B-type Y2O3 was studied in DFT (r2SCAN), where its Wulff shape elongation equals 1.033, its particle flatness (Wulff model) equals 1.27, its percentage of total facet area from the dominant form in the equilibrium morphology equals 27 %, its surface energy weighted by Wulff facet area fractions equals 1.10 J/m², its formation energy ΔEf for a 5 nm crystallite equals -3.710 eV/atom and its sphericity of the equilibrium crystal shape equals 0.88. In the lab, it shows a mean surface energy of 2.78 J/m² (monoclinic, surface enthalpy).
Within DFT (r2SCAN), HfAu [P4/nmm] is found to have a Wulff shape elongation of 1, a particle flatness (Wulff model) of 1.09, a percentage of total facet area from the dominant form in the equilibrium morphology of 39 %, a surface energy weighted by Wulff facet area fractions of 1.73 J/m², a formation energy ΔEf for a 5 nm crystallite of -0.315 eV/atom and a sphericity of the equilibrium crystal shape of 0.93.
Within r2SCAN+rVV10, Sc5SiS4 [I4/m] is found to have a Wulff shape elongation of 1, a particle flatness (Wulff model) of 1.008, a surface energy weighted by Wulff facet area fractions of 0.89 J/m², a formation energy ΔEf for a 5 nm crystallite of -1.764 eV/atom and a sphericity of the equilibrium crystal shape of 0.82.
Within DFT (r2SCAN), FeIrO4 [I41md] is found to have a Wulff shape elongation of 1.147, a particle flatness (Wulff model) of 1, a percentage of total facet area from the dominant form in the equilibrium morphology of 38 %, a surface energy weighted by Wulff facet area fractions of 1.37 J/m², a formation energy ΔEf for a 5 nm crystallite of -1.066 eV/atom and a sphericity of the equilibrium crystal shape of 0.94.
Within r2SCAN+rVV10, In2BiAs [I-42d] is found to have a Wulff shape elongation of 1, a particle flatness (Wulff model) of 1, a percentage of total facet area from the dominant form in the equilibrium morphology of 60 %, a surface energy weighted by Wulff facet area fractions of 0.537 J/m², a formation energy ΔEf for a 5 nm crystallite of -0.037 eV/atom and a sphericity of the equilibrium crystal shape of 0.92.
Ga2BiP [P-4m2] was studied in r2SCAN+rVV10, where its Wulff shape elongation equals 1, its particle flatness (Wulff model) equals 1.08, its percentage of total facet area from the dominant form in the equilibrium morphology equals 55 %, its surface energy weighted by Wulff facet area fractions equals 0.57 J/m², its formation energy ΔEf for a 5 nm crystallite equals -0.020 eV/atom and its sphericity of the equilibrium crystal shape equals 0.94.
Within r2SCAN+rVV10, LiZrSb [P4/nmm] is found to have a Wulff shape elongation of 1, a particle flatness (Wulff model) of 1.065, a percentage of total facet area from the dominant form in the equilibrium morphology of 42 %, a surface energy weighted by Wulff facet area fractions of 1.04 J/m², a formation energy ΔEf for a 5 nm crystallite of -0.580 eV/atom and a sphericity of the equilibrium crystal shape of 0.92.
oP10-CrB4 was studied in DFT (r2SCAN), where its Wulff shape elongation equals 1.19, its particle flatness (Wulff model) equals 1.223, its percentage of total facet area from the dominant form in the equilibrium morphology equals 48 %, its surface energy weighted by Wulff facet area fractions equals 2.96 J/m², its formation energy ΔEf for a 5 nm crystallite equals -0.093 eV/atom and its sphericity of the equilibrium crystal shape equals 0.90.